DFT results

Calculations on monoclinic Cu2MgSeSnTe3 in Cm, No. 8 with mBJ (remark: doubtful) yield a mean electron mass of 0.33 m_e. Calculations on tetragonal BaCsSb in P4/nmm, No. 129 with r2SCAN+rVV10 yield a mean electron mass of 0.80 m_e. With r2SCAN+rVV10, we obtain for Cs2Rb2BeSb2 in R-3m a mean electron mass of 0.36 m_e. As measured, Ag2Se (P212121) has an electron mass of 0.1 m_e (in equilibrium with selenium). With TM, we obtain for Ag2Se in Pn-3m a mean electron mass of 0.28 m_e. Calculations on AgIn2F7 in R-3m with r2SCAN meta-GGA yield a mean electron mass of 0.42 m_e. Calculations on monoclinic ordered Ba0.2Sr0.2Ca0.6Te in Cm, No. 8 with DFT (PBEsol) (remark: doubtful) yield a mean electron mass of 0.35 m_e. With r2SCAN meta-GGA, we obtain for tetragonal ordered Ba0.5Sr0.5TiO3 in I4mm, No. 107 a mean electron mass of 0.69 m_e. Calculations on orthorhombic ordered Cd0.5Zn0.5Se0.875Te0.125 in Pmm2, No. 25 with PBEsol+D3 yield a mean electron mass of 0.07 m_e.